DFT results

[r²SCAN with HSE06 band edges] Sr5Ge2N6 [C2/c], O substitutional on N (O_N), Wyckoff site 8f, x = 0.06, y = 0.46, z = 0.37, chemical potentials fixed by the decomposition phases: defect formation energy E^f for a mid-gap Fermi level = 0.60 eV
[r²SCAN with HSE06 band edges] wurtzite zinc sulphide [P63mc], Zn interstitial (Zn_i), under the most favorable growth conditions for the defect (remark: further charges may be stable): defect formation energy E^f for a mid-gap Fermi level = 2.57 eV
[r²SCAN with HSE06 band edges] CuZnGaSe3 [Cm], Li substitutional on Zn (Li_Zn), under the most favorable growth conditions for the defect: defect formation energy E^f for a mid-gap Fermi level = -0.03 eV
[r²SCAN with HSE06 band edges] Sr2SmSbO6 [P21/c], Li on Sr's site, in the growth that favours it most: defect formation energy E^f for a mid-gap Fermi level = 0.57 eV